Computed values

Cu₂LaSb₂O₄S₂ (I4/mmm)
functional: r²SCAN+rVV10
average Bader charge of La: 2.15 e
average Bader charge of Cu: 0.56 e
average Bader charge of Sb: 1.91 e
average Bader charge of O: -1.33 e
average Bader charge of S: -0.88 e

Sc2Pd3Ga2 (C2/m)
functional: DFT (r2SCAN)
average Bader charge of Sc: 1.64 e
average Bader charge of Pd: -1.08 e
average Bader charge of Ga: -0.02 e

Ac2NTeF (I-4m2)
functional: r²SCAN+rVV10
average Bader charge of Ac: 2.05 e
average Bader charge of N: -1.86 e
average Bader charge of Te: -1.39 e
average Bader charge of F: -0.86 e

Pb₂Ca₆N (Fm3̄m)
functional: DFT (r2SCAN)
average Bader charge of Ca: 1.28 e
average Bader charge of Pb: -2.57 e
average Bader charge of N: -2.04 e

AgPdLaCa (F4̄3m)
functional: DFT (r2SCAN)
average Bader charge of Ca: 1.32 e
average Bader charge of La: 1.38 e
average Bader charge of Pd: -1.54 e
average Bader charge of Ag: -1.16 e

BiYO₂Br₂ (P4mm)
functional: r²SCAN+rVV10
average Bader charge of Y: 2.20 e
average Bader charge of Bi: 1.88 e
average Bader charge of O: -1.33 e
average Bader charge of Br: -0.71 e

HgGe₄I₈ (C2/m)
functional: r²SCAN+rVV10
average Bader charge of Hg: -0.02 e
average Bader charge of Ge: 0.75 e
average Bader charge of I: -0.37 e

CaZnBi2 (I4/mmm)
functional: r²SCAN+rVV10
average Bader charge of Ca: 1.39 e
average Bader charge of Zn: 0.14 e
average Bader charge of Bi: -0.76 e